According to r2SCAN+rVV10, Sb8Te3 (space group #166) has a calculated density of 6.48 g/cm³, a decomposition energy ΔEd (compound minus competing phases) of 4 meV/atom, a cohesive energy of the solid of 2.77 eV per atom and a density of states at the Fermi energy of 0.06 per eV per atom. According to r2SCAN+rVV10, Si2O3Br2 (space group #80) has a calculated density of 3.12 g/cm³, a decomposition energy ΔEd (compound minus competing phases) of 44 meV/atom and a cohesive energy of the solid of 5.26 eV per atom. According to r2SCAN+rVV10, alpha-NaVO3 has a calculated density of 3.02 g/cm³, a decomposition energy ΔEd (compound minus competing phases) of -38 meV/atom and a cohesive energy of the solid of 5.44 eV per atom. Experimentally, it has a density of 2.91 g/cm³ (α, monoclinic, single crystal, calculated from measured cell, X-ray density). At the r2SCAN+rVV10 level, YSI (space group Pmmn) shows a calculated density of 4.03 g/cm³, a decomposition energy ΔEd (compound minus competing phases) of -9 meV/atom and a cohesive energy of the solid of 5.04 eV per atom. As measured, YSI (hexagonal) has a density of 4.03 g/cm³ (X-ray density). At the r²SCAN level, SrCaSi4 (space group #13) shows a calculated density of 3.059 g/cm³, a mean nearest-neighbour distance of 2.586 angstrom, a lattice parameter a of 6.177 angstrom, a cell length b of 6.187 angstrom, a unit-cell parameter c of 7.482 angstrom and a lattice angle β of the conventional cell of 114.3 °. As measured, SrCaSi4 (P-3m1) has a density of 2.93 g/cm³ (directly measured density). According to r²SCAN, Gd2Fe9Al8 (space group R-3m) has a calculated density of 6.14 g/cm³, a decomposition energy ΔEd (compound minus competing phases) of 12 meV/atom, a cohesive energy of the solid of 4.46 eV per atom and a density of states at the Fermi energy of 0.39 per eV per atom. At the r2SCAN+U level, VP2O7 (space group #1) shows a calculated density of 3.49 g/cm³ and a decomposition energy ΔEd (compound minus competing phases) of 196 meV/atom. At the r2SCAN+rVV10 level, KRe3O2N4 (space group Cm) shows a calculated density of 7.65 g/cm³, a decomposition energy ΔEd (compound minus competing phases) of 148 meV/atom and a cohesive energy of the solid of 5.59 eV per atom. At the GGA-PBE level, SiO2 (space group C2) shows a calculated density of 2.53 g/cm³, a decomposition energy ΔEd (compound minus competing phases) of 33 meV/atom and a cohesive energy of the solid of 6.35 eV per atom. In the lab, SiO2 (phase not stated) shows a cohesive energy of 6.43 eV per atom (heats of formation). In the lab, SiO2 (tridymite, orthorhombic) shows a density of 2.27 g/cm³. At the r²SCAN level, NbRhB (space group Pnma) shows a calculated density of 9.30 g/cm³, a decomposition energy ΔEd (compound minus competing phases) of 107 meV/atom, a cohesive energy of the solid of 6.63 eV per atom and a density of states at the Fermi energy of 0.63 per eV per atom. At the r²SCAN level, L12 Zr3In shows a calculated density of 7.25 g/cm³, a decomposition energy ΔEd (compound minus competing phases) of -43 meV/atom, a cohesive energy of the solid of 5.17 eV per atom and a density of states at the Fermi energy of 0.70 per eV per atom. At the r²SCAN level, full-Heusler Fe2TiGe (space group #225) shows a calculated density of 8.18 g/cm³ and a cohesive energy of the solid of 4.76 eV per atom.